Calculated properties

Sc₂Rh₅B₄ [Fmmm] by r²SCAN => permittivity at 633 nm (ε1) -0.70, permittivity at 633 nm (ε2) 24